{"compound": "Y2GeCl2", "system": "2D form", "method": "PBEsol", "E_vac − EF [eV]": 4.22}
{"compound": "NaPd3Si2 (011)", "space_group": "No. 74", "method": "r2SCAN", "E_vac − EF [eV]": 3.28}